First-principles data

Task: estimate the DFT (PBEsol) result for LaScO3 (P2_1/m).
Answer: lowest optical phonon at the zone centre (negative if imaginary) 104.2 cm⁻¹, mean electronic relative permittivity 4.242, mean linear thermal expansion coefficient at 300 K 7.708 10⁻⁶/K, mean Grüneisen parameter at 300 K 0.904, heat capacity at constant pressure at 300 K 101.40 J/(mol K) and entropy at 298.15 K 106.05 J/(mol K)

Q: What does a learned potential, harmonic, at constant volume, without any electrons' part, on a structure that the potential relaxed and DFT didn't give for Ti3Nb3Ga2 (R32)?
A: The harmonic heat capacity at 298 K by a learned potential is 188.8 J/(mol K).

Q: What does r2SCAN+rVV10 give for KCdSb (P4/nmm)?
A: The isochoric heat capacity (50 K) is 41.4 J/(mol K), the isochoric heat capacity (100 K) is 63.0 J/(mol K), the isochoric heat capacity (200 K) is 71.7 J/(mol K), the isochoric heat capacity (298 K) is 73.2 J/(mol K), the isochoric heat capacity (600 K) is 74.4 J/(mol K) and the isochoric heat capacity (1000 K) is 74.7 J/(mol K).

Task: estimate the DFT (PBEsol) result for CaPbF4 (P4/mmm).
Answer: mean linear thermal expansion coefficient at 300 K 21.34 10⁻⁶/K, mean Grüneisen parameter at 300 K 2.059, heat capacity at constant pressure at 300 K 142.56 J/(mol K) and entropy at 298.15 K 178.86 J/(mol K)

Q: What does r2SCAN, harmonic give for Cu3S2 (R-3m)?
A: The ratio of the lowest phonon gap's upper edge to its lower (1 if there is no gap) by r2SCAN is 1.06, the zero-point energy by r2SCAN is 30.7 meV per atom and the vibrational entropy at 298 K by r2SCAN is 182.5 J/(mol K).

Q: What does PBEsol+DMFT give for Zr4RhCo (I422)?
A: The electronic heat capacity coefficient γ is 20.964 mJ/(mol K²).

Task: estimate the r2SCAN meta-GGA result for ScRhSi (Pnma).
Answer: energy above hull 0.0 meV/atom, cohesive energy 5.89 eV/atom, states at Fermi level 0.35 per eV per atom, unenhanced Sommerfeld coefficient 2.46 mJ/(mol K²) and density 6.12 g/cm³

Q: What does r2SCAN meta-GGA give for Ba2MgAg3Zn4 (P-4m2)?
A: The energy above hull is 85 meV/atom, the cohesive energy is 2.20 eV/atom, the states at Fermi level is 0.51 per eV per atom, the unenhanced Sommerfeld coefficient is 11.9 mJ/(mol K²) and the density is 6.17 g/cm³.